DFT results

[DFT (r2SCAN)] YCa₂ in No. 164: mass per unit volume = 2.38 g/cm3, energy relative to competing phases = 93 meV atom⁻¹, E_coh = 2.67 eV per atom, D(EF) = 1.30 per eV per atom
[DFT (r2SCAN)] Sc₃BP₄ in No. 160: mass per unit volume = 2.542 g/cm3, mean nearest-neighbour (NN) spacing = 2.341 Å, lattice constant a = 3.831 Å, c lattice constant = 41.57 Å, avg. NN distance at the Sc site (4 neighbors) = 2.521 Å
[DFT (r2SCAN)] SnGe₈C₃ in No. 25: mass per unit volume = 5.612 g/cm3, mean nearest-neighbour (NN) spacing = 2.218 Å, lattice constant a = 3.577 Å, unit-cell edge length b = 3.765 Å, c lattice constant = 16.16 Å, avg. NN distance at the C site (4 neighbors) = 2.085 Å
[DFT (r2SCAN)] Pd₄Se in No. 114: mass per unit volume = 10.60 g/cm3, energy relative to competing phases = -8 meV atom⁻¹, E_coh = 3.96 eV per atom, D(EF) = 0.45 per eV per atom; vs expt.: density 10.74 g/cm³ (pycnometry)
[DFT (r2SCAN)] Yb₂C₃N₆ in No. 167: mass per unit volume = 4.56 g/cm3, energy relative to competing phases = -36 meV atom⁻¹, E_coh = 5.80 eV per atom
[hybrid DFT (HSE06)] LaAlTa2O8 in Cmmm: mass per unit volume = 7.292 g/cm3, mean nearest-neighbour (NN) spacing = 1.970 Å, lattice constant a = 6.532 Å, unit-cell edge length b = 7.167 Å, c lattice constant = 6.380 Å, avg. NN distance at the La site (6 neighbors) = 2.342 Å
[DFT (r2SCAN)] BaAg2SiTe3Se in Cm: mass per unit volume = 5.664 g/cm3, mean nearest-neighbour (NN) spacing = 2.637 Å, lattice constant a = 8.914 Å, unit-cell edge length b = 10.65 Å, c lattice constant = 6.762 Å, β (conventional cell) = 129.6 degrees
[DFT (r2SCAN)] Pd₁₆B₃ in No. 15: mass per unit volume = 10.91 g/cm3, energy relative to competing phases = 0 meV atom⁻¹, E_coh = 4.65 eV per atom, D(EF) = 0.33 per eV per atom
[r2SCAN+U] Bi2Fe2Al2O9 in Pbam: mass per unit volume = 6.20 g/cm3, energy relative to competing phases = 19 meV atom⁻¹
[r2SCAN+rVV10] amorphous Sb50As16Te34 (remark: a learned potential made the glass): mass density ρm = 5.933 g/cm3, Young's modulus = 25.060 GPa, mean coordination number = 2.847, average bond length d_avg = 2.834 Å, ΔE_form = 0.062 eV per atom
[DFT (r2SCAN)] CuPdLa₂ in No. 38: mass per unit volume = 7.29 g/cm3, energy relative to competing phases = 16 meV atom⁻¹, E_coh = 4.45 eV per atom, D(EF) = 0.98 per eV per atom
[r2SCAN+D4] P₄S₁₀ in No. 2: mass per unit volume = 2.08 g/cm3, energy relative to competing phases = -8 meV atom⁻¹; vs expt.: density 2.09 g/cm³ (290 K, triclinic)